Formula  Method  Remark  Magnetic moment [μB per formula unit]
Chevrel-phase NdMo6Se8  PBEsol  other calculations of this phase find no net moment  3.40